Calculated properties

Hg2Mg3Se3Te2 (space group Cm) by MACE-MPA-0 (machine-learned potential) → unit cell volume 626.3 Å³, number of atoms in the cell 20
IrBe2 (space group I4/mmm) by DFT (PBEsol) → cell volume V 59.70 Å³, number of formula units Z 2
Ga2AlB2P5 (space group Cm) by HSE06 hybrid DFT → unit-cell volume (20 atoms) 330.1 Å³
Cu4IrO4 (space group I4/mmm) by r2SCAN meta-GGA → conventional cell volume (18 atoms) 233.5 Å³
Sc5Sb4S (space group Immm) by r2SCAN meta-GGA → cell volume V 480.2 Å³, number of formula units Z 2
CoPd2Ni2 (space group I4mm) by DFT (PBEsol) → conventional cell volume 122.0 Å³, number of formula units Z 2
CdZn4Se4S (space group I-4) by HSE06 hybrid DFT → cell volume V 469.8 Å³, number of formula units Z 2
Pb3Zn2S4 (space group R-3m) by r2SCAN+rVV10 → unit cell volume (hexagonal axes, 27 atoms) 639.9 Å³
TaSn2PtS8 (space group P3m1) by r2SCAN+rVV10 → unit cell volume (12 atoms) 253.9 Å³
D019 V3Sn (space group P63/mmc) by DFT (PBE) → volume of the conventional unit cell (8 atoms) 127.1 Å³, volume per atom 15.89 Å³
Pt4Pd (space group C2/m) by PET-MAD-S 1.6 (machine-learned potential) → volume of the unit cell 153.2 Å³, number of formula units Z 2, volume per atom 15.32 Å³
Sr3Nb2TiO9 (space group P-3m1) by MACE-MPA-0 (machine-learned potential) → unit cell volume (Z = 1) 197.5 Å³
HgMg3SeTe3 (space group P3m1) by DFT-LDA → unit cell volume 252.4 Å³, number of atoms in the cell 8
Sr2CdO2ClBr (space group I4mm) by MACE-MPA-0 (machine-learned potential) → unit cell volume (Z = 2) 301.6 Å³
GeSc2Te4 (space group Cmme) by PET-OMat-S (machine-learned potential) → cell volume (Z = 4) 824.6 Å³, volume per atom 29.45 Å³
ZrNb2Mo3 (space group P4/mmm) by PET-OMAD-S (machine-learned potential) → cell volume V 101.0 Å³, number of atoms in the cell 6, volume per atom 16.83 Å³
hP12-WB2 (space group P63/mmc) by optB88-vdW → unit cell volume (12 atoms) 111.4 Å³
FeVO(PO4) (space group C2/c) by r2SCAN+U → volume of the conventional unit cell 358.4 Å³, number of formula units Z 4
Ti5Mo3 (space group C2/m) by r2SCAN meta-GGA → volume of the conventional unit cell 261.1 Å³, number of atoms in the cell 16
anti-CdI2-type tantalum hemicarbide by r2SCAN+rVV10 → unit-cell volume 41.13 Å³, number of atoms in the cell 3, volume per atom 13.71 Å³
TaNbTeSe7 (space group P1) by r2SCAN meta-GGA → unit-cell volume 238.1 Å³, number of formula units Z 1, volume per atom 23.81 Å³
La4Pd (space group I4/m) by r2SCAN meta-GGA → unit cell volume 330.5 Å³, number of atoms in the cell 10
W6Mn7 (space group R-3m) by r2SCAN meta-GGA → volume of the conventional unit cell (hexagonal axes) 535.1 Å³, number of atoms in the cell 39
huntite-type erbium iron borate (space group R32) by r2SCAN+U → cell volume V (hexagonal axes) 594.6 Å³, number of atoms in the cell 60